{"formula": "CaNi4Ir2", "sg": "I4/mmm, tetragonal", "xc": "r2SCAN", "Ni spin moment magnitude (with SOC) [Bohr magnetons]": 0.23}
{"formula": "Ni3Pt5", "sg": "Cmmm, orthorhombic", "xc": "r2SCAN", "Ni spin moment magnitude (with SOC) [Bohr magnetons]": 0.98, "Pt spin moment magnitude (with SOC) [Bohr magnetons]": 0.34, "net μ_spin (SOC) [μB per formula unit]": 4.38}
{"formula": "MnCo3Pt12", "sg": "P4/mmm, tetragonal", "xc": "r2SCAN", "Mn spin moment magnitude (with SOC) [Bohr magnetons]": 4.07, "Co spin moment magnitude (with SOC) [Bohr magnetons]": 2.30, "Pt spin moment magnitude (with SOC) [Bohr magnetons]": 0.25, "net μ_spin (SOC) [μB per formula unit]": 13.53}
{"formula": "Ac2FeN3", "sg": "Immm, orthorhombic", "xc": "r2SCAN", "Fe spin moment magnitude (with SOC) [Bohr magnetons]": 2.40}
{"formula": "Sr2EuI6", "sg": "C2/m, monoclinic", "xc": "r2SCAN+rVV10", "Eu spin moment magnitude (with SOC) [Bohr magnetons]": 6.91, "net μ_spin (SOC) [μB per formula unit]": 6.98}
{"formula": "NpCuAs2", "sg": "P4/nmm, tetragonal", "xc": "r2SCAN", "Np spin moment magnitude (with SOC) [Bohr magnetons]": 3.44}
{"formula": "TiAg3Au6", "sg": "P21/m, monoclinic", "xc": "r2SCAN", "Ti spin moment magnitude (with SOC) [Bohr magnetons]": 0.73}
{"formula": "K3AcPu2Te6", "sg": "C2/m, monoclinic", "xc": "r2SCAN+rVV10", "Pu spin moment magnitude (with SOC) [Bohr magnetons]": 4.80}
{"formula": "Sr2EuTl3", "sg": "P4/mmm", "xc": "r2SCAN", "Eu spin moment magnitude (with SOC) [Bohr magnetons]": 6.89}
{"formula": "Sc6Fe2Te", "sg": "Immm", "xc": "r2SCAN", "Sc spin moment magnitude (with SOC) [Bohr magnetons]": 0.27, "net μ_spin (SOC) [μB per formula unit]": 1.09}
{"formula": "Hf2ZrNb", "sg": "P4/mmm, tetragonal", "xc": "r2SCAN", "Zr spin moment magnitude (with SOC) [Bohr magnetons]": 0.23, "Nb spin moment magnitude (with SOC) [Bohr magnetons]": 0.38}
{"formula": "Co2(TeO3)F2", "sg": "Pnma, orthorhombic", "xc": "r2SCAN+U", "Co spin moment magnitude (with SOC) [Bohr magnetons]": 2.61}
{"formula": "Rb3PaU2Te6", "sg": "C2/m, monoclinic", "xc": "r2SCAN+rVV10", "Pa spin moment magnitude (with SOC) [Bohr magnetons]": 1.29, "U spin moment magnitude (with SOC) [Bohr magnetons]": 2.65}
{"formula": "Sr2FeIr", "sg": "R3m, rhombohedral", "xc": "r2SCAN+rVV10", "Fe spin moment magnitude (with SOC) [Bohr magnetons]": 2.82}
{"formula": "NaGd2OsO6", "sg": "P21/c, monoclinic", "xc": "r2SCAN", "Gd spin moment magnitude (with SOC) [Bohr magnetons]": 6.81, "Os spin moment magnitude (with SOC) [Bohr magnetons]": 1.32}
{"formula": "Tl2CoCr2Se6", "sg": "C2/m, monoclinic", "xc": "r2SCAN", "Cr spin moment magnitude (with SOC) [Bohr magnetons]": 2.86, "net μ_spin (SOC) [μB per formula unit]": 5.42}
{"formula": "GdUTe6", "sg": "Amm2, orthorhombic", "xc": "r2SCAN+rVV10", "Gd spin moment magnitude (with SOC) [Bohr magnetons]": 7.04, "U spin moment magnitude (with SOC) [Bohr magnetons]": 2.39, "net μ_spin (SOC) [μB per formula unit]": 2.40}
{"formula": "Sr6PuO8", "sg": "Fm-3m", "xc": "r2SCAN", "Pu spin moment magnitude (with SOC) [Bohr magnetons]": 3.38}
{"formula": "PuP2ClO8", "sg": "C2/m, monoclinic", "xc": "r2SCAN", "Pu spin moment magnitude (with SOC) [Bohr magnetons]": 3.19, "net μ_spin (SOC) [μB per formula unit]": 2.85}
{"formula": "CsNpVCl6", "sg": "P312", "xc": "r2SCAN+U", "Np spin moment magnitude (with SOC) [Bohr magnetons]": 3.58, "V spin moment magnitude (with SOC) [Bohr magnetons]": 2.52, "net μ_spin (SOC) [μB per formula unit]": 6.87}
{"formula": "CsUOBr4", "sg": "C2/m, monoclinic", "xc": "r2SCAN+rVV10", "U spin moment magnitude (with SOC) [Bohr magnetons]": 0.87}
{"formula": "TiTa2S4", "sg": "C2/m, monoclinic", "xc": "r2SCAN", "Ti spin moment magnitude (with SOC) [Bohr magnetons]": 0.89}
{"formula": "Rb3Tl3CoBr8", "sg": "R-3m, rhombohedral", "xc": "r2SCAN+U+rVV10", "Co spin moment magnitude (with SOC) [Bohr magnetons]": 2.71, "net μ_spin (SOC) [μB per formula unit]": 3.00}
{"formula": "MnTaS4", "sg": "Pmn21", "xc": "r2SCAN+rVV10", "Mn spin moment magnitude (with SOC) [Bohr magnetons]": 2.97, "net μ_spin (SOC) [μB per formula unit]": 2.95}
{"formula": "SrNp2S5", "sg": "P21/c", "xc": "r2SCAN", "Np spin moment magnitude (with SOC) [Bohr magnetons]": 2.80, "net μ_spin (SOC) [μB per formula unit]": 5.75}
{"formula": "ScAm(BO3)2", "sg": "R-3", "xc": "r2SCAN", "Am spin moment magnitude (with SOC) [Bohr magnetons]": 5.34, "net μ_spin (SOC) [μB per formula unit]": 5.85}
{"formula": "Rb2NiPt2O6", "sg": "C2/m", "xc": "r2SCAN+U", "Ni spin moment magnitude (with SOC) [Bohr magnetons]": 1.69, "net μ_spin (SOC) [μB per formula unit]": 2.00}
{"formula": "Cs4SrPu3O12", "sg": "Im-3m, cubic", "xc": "r2SCAN", "Pu spin moment magnitude (with SOC) [Bohr magnetons]": 1.82, "net μ_spin (SOC) [μB per formula unit]": 5.64}
{"formula": "CsCm2F8", "sg": "C2/m, monoclinic", "xc": "r2SCAN", "absolute local spin moment on curium including SOC [Bohr magnetons]": 5.82, "net μ_spin (SOC) [μB per formula unit]": 12.63}
{"formula": "Co2Sn3", "sg": "C2/c", "xc": "r2SCAN", "Co spin moment magnitude (with SOC) [Bohr magnetons]": 0.63}
{"formula": "Rb2GaPuCl6", "sg": "P21/c, monoclinic", "xc": "r2SCAN+U", "Pu spin moment magnitude (with SOC) [Bohr magnetons]": 4.55, "net μ_spin (SOC) [μB per formula unit]": 4.85}
{"formula": "FePd3Pt2", "sg": "P21/m, monoclinic", "xc": "r2SCAN", "Fe spin moment magnitude (with SOC) [Bohr magnetons]": 3.46, "Pd spin moment magnitude (with SOC) [Bohr magnetons]": 0.29, "Pt spin moment magnitude (with SOC) [Bohr magnetons]": 0.30, "net μ_spin (SOC) [μB per formula unit]": 4.80}